At the r²SCAN level, Sn5Si2C in Cmm2 shows a lowest optical phonon at the zone centre (negative if imaginary) of -67.76 cm⁻¹. At the r²SCAN level, Ca2Ir3O9 in Im-3 shows a volume of 14.1 Å³ per atom. At the MACE-MPA-0+D3(BJ) (machine-learned potential) level, Hf2Se4IBr3 in P1 shows a shear modulus (Hill average) of 16.69 GPa, a Young's modulus (Hill average) of 41.47 GPa, a highest zone-centre vibration of the computed cell of 285.1 cm⁻¹, an energy of mixing from HfSe2I2 and HfSe2Br2 in the C2/m structure of 5.760 meV/atom and a Poisson's ratio (Hill average) of 0.242. According to r²SCAN, NiAu2Zn in P4/mmm has a volume of 14.7 Å³ per atom. According to r2SCAN+rVV10, amorphous Al0.72B0.28O0.81N0.46 (remark: a learned potential made the glass) has a harmonic heat capacity (500 K) of 1.07 J/(g K) and a harmonic heat capacity (600 K) of 1.14 J/(g K). According to r²SCAN, Sc5Co4Ir in P4/mmm has a bulk modulus of 114 GPa. At the r2SCAN+rVV10 level, La2ZnS4 in P21/m shows a formation energy of -2.06 eV per atom. According to GGA-PBEsol, Ba2Ag5LaSe5S in Cm has a lowest optical phonon at the zone centre (negative if imaginary) of 34.70 cm⁻¹.